Calculated properties

| Crystal | Space group | Theory | Result |
|---|---|---|---|
| wurtzite MgO | - | r2SCAN | mean on site force constant (Mg) 220 N/m; mean on site force constant (O) 214 N/m |
| trigonal MgAl2O4 | P3m1, #156 | r2SCAN | mean on site force constant (Mg) 239 N/m; mean on site force constant (Al) 339 N/m; mean on site force constant (O) 279 N/m |
| trigonal Ba3Sc2MoO9 | P-3m1, #164 | r2SCAN | mean on site force constant (Ba) 102 N/m; mean on site force constant (Sc) 259 N/m; mean on site force constant (Mo) 527 N/m; mean on site force constant (O) 167 N/m |
| Au5Sn | R32 | r2SCAN | mean on site force constant (Au) 64 N/m; mean on site force constant (Sn) 68 N/m |
| alpha-CuAlCl4 | - | r2SCAN | mean on site force constant (Cu) 43 N/m; mean on site force constant (Al) 255 N/m; mean on site force constant (Cl) 101 N/m |
| LuVO3 | Pnma | r2SCAN+U | mean on site force constant (Lu) 227 N/m; mean on site force constant (V) 338 N/m; mean on site force constant (O) 205 N/m |
| monoclinic Sr2InRuO6 | P2_1/c, #14 | r2SCAN | mean on site force constant (Sr) 108 N/m; mean on site force constant (In) 275 N/m; mean on site force constant (Ru) 543 N/m; mean on site force constant (O) 173 N/m |
| monoclinic Fe2SeS3 | Pm, #6 | r2SCAN | mean on site force constant (Fe) 278 N/m; mean on site force constant (Se) 247 N/m; mean on site force constant (S) 211 N/m |
| V(PO4)F | C2/c | r2SCAN+U | mean on site force constant (V) 426 N/m; mean on site force constant (P) 941 N/m; mean on site force constant (O) 353 N/m; mean on site force constant (F) 140 N/m |
| monoclinic RbHgF5 | C2/m, #12 | r2SCAN | mean on site force constant (Rb) 30 N/m; mean on site force constant (Hg) 611 N/m; mean on site force constant (F) 101 N/m |
| triclinic SrH4P2O6 | P-1, #2 | r2SCAN+rVV10 | mean on site force constant (Sr) 123 N/m; mean on site force constant (H) 189 N/m; mean on site force constant (P) 992 N/m; mean on site force constant (O) 387 N/m |
| orthorhombic Sc3GeSe2 | Immm, #71 | r2SCAN | mean on site force constant (Sc) 103 N/m; mean on site force constant (Ge) 155 N/m; mean on site force constant (Se) 116 N/m |
| monoclinic FeNbO4 | P2/c, #13 | r2SCAN+U | mean on site force constant (Fe) 221 N/m; mean on site force constant (Nb) 464 N/m; mean on site force constant (O) 214 N/m |
| triclinic Ba2Cu2GaF12 | P-1, #2 | r2SCAN | mean on site force constant (Ba) 74 N/m; mean on site force constant (Cu) 315 N/m; mean on site force constant (Ga) 348 N/m; mean on site force constant (F) 111 N/m |
| hexagonal Ag2HfF6 | P-62m, #189 | r2SCAN | mean on site force constant (Ag) 57 N/m; mean on site force constant (Hf) 408 N/m; mean on site force constant (F) 121 N/m |
| Zn2Ge3O8 | C2/m | r2SCAN | mean on site force constant (Zn) 151 N/m; mean on site force constant (Ge) 448 N/m; mean on site force constant (O) 262 N/m |